trigonal Co₂AlSi₂ (space group P3̄m1, no. 164) / DFT-r2SCAN / plasma energy 4.5 eV / root mean square Fermi speed 0.58 ×10⁶ m/s / coupling weighted logarithmic mean phonon energy 30 meV / coupling weighted root mean square phonon energy 34 meV / lambda times mean square phonon energy 190 meV² / phonon energy below which half of lambda lies 32 meV
tetragonal MnF₄ (space group I4₁md, no. 109) / r2SCAN+U / mean electron mass 4.90 electron masses
tetragonal Pd₅Sn₇ (space group I4mm, no. 107) / DFT-PBEsol / lowest optical phonon at the zone centre (negative if imaginary) 56.18 cm⁻¹
rhombohedral CdGa₄As₄S (space group R3m, no. 160), Ce substituting for Cd (CeCd) / r2SCAN with HSE06 band edges (remark: further charges may be stable) / unpaired electrons (charge +1) 1
RbSrPO4 (space group Pnma), holes / HSE06+SOC / Seebeck coefficient at 600 K (doping 1e+18 per cm³) 780 μV/K / Seebeck coefficient at 600 K (doping 1e+19 per cm³) 582 μV/K / Seebeck coefficient at 600 K (doping 1e+20 per cm³) 386 μV/K / Seebeck coefficient at 600 K (doping 1e+21 per cm³) 203 μV/K
monoclinic BiMnIn₂Se₆ (space group C2/c, no. 15) / r2SCAN+rVV10 / bulk modulus 49 GPa
P21/c La2SiO5(100) on Ia-3 In2O3(100) / r2SCAN+rVV10 with HSE06 band edges / valence offset (film less substrate) 0.139 eV / conduction offset (film less substrate) 3.78 eV
CuCd2InS4 (space group I-42m) / DFT-r2SCAN / bulk over shear modulus 3.12 / longitudinal sound speed 4.46 km/s / transverse sound speed 2.11 km/s / mean sound speed 2.38 km/s / Debye temperature 248 K / minimum lattice thermal conductivity 0.59 W/(m K)